TaNb2Se6H3 (space group Cm) was studied in rVV10, where its unit cell volume (24 atoms) equals 418.6 Å³.
NaAlP<sub>2</sub>Se<sub>4</sub>S<sub>2</sub> (space group P1) was studied in rVV10, where its unit cell volume equals 239.0 Å³, its number of formula units Z equals 1 and its volume per atom equals 23.90 Å³.
ordered AgSn<sub>0.5</sub>Si<sub>0.5</sub>Te<sub>2</sub> (space group C2) was studied in PBEsol, where its unit cell volume equals 523.5 Å³, its number of atoms in the cell equals 16 and its volume per atom equals 32.72 Å³.
Within PBEsol, CrRe<sub>2</sub>O<sub>9</sub> (space group P4/mmm) is found to have a unit cell volume (12 atoms) of 154.0 Å³.
YPd<sub>6</sub>Sb (space group P4/mmm) was studied in r2SCAN, where its unit cell volume equals 133.3 Å³ and its number of atoms in the cell equals 8.
Au<sub>6</sub>P<sub>3</sub>Te<sub>2</sub>Se (space group Cm) was studied in r2SCAN, where its unit cell volume equals 524.9 Å³ and its number of formula units Z equals 2.
Within PBE, RaBr<sub>2</sub> (space group Pnma) is found to have a unit cell volume of 455.2 Å³ and a number of atoms in the cell of 12.
Within r2SCAN, CaNb6Ga (space group P4/nmm) is found to have a unit cell volume (Z = 6) of 933.6 Å³.